## OSbTl3 in Cm, no. 8
r²SCAN+rVV10 results
unit-cell volume: 802.8 Å³
number of atoms in the cell: 30

## CrSi2-type niobium digermanide
DFT-r2SCAN results
unit-cell volume (Z = 3): 145.5 Å³

## GeLa2S in I41/amd, no. 141
r²SCAN+rVV10 results
unit-cell volume: 448.3 Å³
number of formula units Z: 4

## HgPdSi2 in Cmcm, no. 63
DFT-PBE results
unit-cell volume (Z = 4): 286.8 Å³

## GeSi2 in P3m1
r²SCAN+rVV10 results
unit-cell volume (Z = 2): 124.7 Å³

## CGaTi2 MAX phase
DFT-r2SCAN results
unit-cell volume (8 atoms): 108.9 Å³

## PbSiCl6 in C2
PBE+D3(BJ) results
unit-cell volume (16 atoms): 448.5 Å³
volume per atom: 28.03 Å³

## rubidium metaarsenite in Pbcm, no. 57
r²SCAN+rVV10 results
unit-cell volume (Z = 4): 304.5 Å³

## MgScIrNi in F-43m
DFT-r2SCAN results
unit-cell volume: 244.0 Å³
number of formula units Z: 4

## Al2TaZn in P4/mmm, no. 123
DFT-HSE06 results
unit-cell volume (Z = 1): 61.51 Å³

## CsCl-type thallium bromide
WC results
unit-cell volume (2 atoms): 58.94 Å³

## AgIn5Te8 in C2, no. 5
DFT-PBEsol results
unit-cell volume (Z = 2): 956.9 Å³

## N4PtSr8 in R-3m, no. 166
r²SCAN+rVV10 results
unit-cell volume (hexagonal axes): 1067 Å³
number of atoms in the cell: 39

## zinc-blende CdSe in F-43m
AM05 results
unit-cell volume: 229.5 Å³
number of atoms in the cell: 8

## chalcopyrite BeP2Si
DFT-r2SCAN results
unit-cell volume: 266.7 Å³
number of formula units Z: 4

## HfO4Sn in Cmmm, no. 65
DFT-PBEsol results
remark: doubtful
unit-cell volume: 147.6 Å³
number of atoms in the cell: 12